DFT results

| crystal | space group | functional | intrinsic Seebeck coefficient at 900 K with DOS scattering [uV/K] |
|---|---|---|---|
| Mo1 S6 W2 | P3m1, #156 | HSE06+SOC | 177 |